lithium cyanamide (space group I4/mmm, No. 139) by GGA-PBEsol => elastic stiffness c13 43.69 GPa, elastic stiffness c33 139.6 GPa, elastic stiffness c44 6.45 GPa, Poisson's ratio (Voigt–Reuss–Hill average) 0.365